Na₂YScSeS₃ [Pm, no. 6]; r²SCAN+SOC; cell volume (8 atoms): 176.9 Å³
Rb2CrPu3O12 [C2/m]; r²SCAN+U; cell volume (36 atoms): 607.3 Å³; volume per atom: 16.87 Å³
Y₂Cr₂CSi₂ [C2/m, no. 12]; SevenNet-0 (machine-learned potential); cell volume (14 atoms): 231.4 Å³
ScCuZnAl [F4̄3m, no. 216]; LDA; cell volume: 230.7 Å³; number of formula units Z: 4; volume per atom: 14.42 Å³
PbNi₂Br₆ [P3̄1m, no. 162]; optB88-vdW+U; cell volume: 255.0 Å³; number of atoms in the cell: 9
Ir₂CoNi [C2/m, no. 12]; N12; cell volume: 99.79 Å³; number of formula units Z: 2
Si₂Se [Cmcm, no. 63]; r²SCANh; cell volume: 282.7 Å³; number of atoms in the cell: 12
Pt₃TeSSe₄ [Cm, no. 8]; PBEsol; cell volume (18 atoms): 363.9 Å³
Cd₂ZnSSe₂ [Cm, no. 8]; PBEsol; cell volume: 600.1 Å³; number of formula units Z: 4
ZrRu₂Si [Fm3̄m, no. 225]; PBEsol; cell volume (16 atoms): 231.9 Å³
In₅Zn [Cmmm, no. 65]; r²SCAN; cell volume (12 atoms): 293.4 Å³; volume per atom: 24.45 Å³
GeSiN₂ [R3m, no. 160]; PET-MAD-S 1.6+D3(BJ) (machine-learned potential); cell volume (hexagonal axes): 161.7 Å³; number of atoms in the cell: 12
Y8Te3 [R-3m]; PET-MAD-S 1.6 (machine-learned potential); cell volume (hexagonal axes, Z = 3): 1064 Å³
Al₂B₆N₅P₃ [P3m1, no. 156]; HSE06; cell volume (16 atoms): 147.4 Å³; volume per atom: 9.214 Å³
Mg₂SO [P4/mmm, no. 123]; PBEsol; cell volume (Z = 1): 55.03 Å³; volume per atom: 13.76 Å³
HfNbNi2 [P4/mmm]; PBEsol; cell volume: 58.72 Å³; number of atoms in the cell: 4; volume per atom: 14.68 Å³
TlSrF₃ [Pm3̄m, no. 221]; MS1; cell volume (5 atoms): 107.7 Å³
Ta2Tc [I4/mmm]; r²SCAN; cell volume: 99.72 Å³; number of atoms in the cell: 6
RbNaZnO₂ [I4mm, no. 107]; BLYP; cell volume: 216.8 Å³; number of atoms in the cell: 10; volume per atom: 21.68 Å³
AsSeCl [R3m]; rev-vdW-DF2; cell volume (hexagonal axes, 9 atoms): 219.0 Å³
Sr4Po3S [Pm-3m]; r²SCAN; cell volume: 299.2 Å³; number of formula units Z: 1
SrBi₂O₆ [P3̄1m, no. 162]; SevenNet-l3i5 (machine-learned potential); cell volume: 150.6 Å³; number of formula units Z: 1; volume per atom: 16.73 Å³
MoSi₅Ge₆ [P3m1, no. 156]; HSE06; cell volume (12 atoms): 258.2 Å³
MgTcB4 [Cmmm]; r²SCAN; cell volume (Z = 4): 228.7 Å³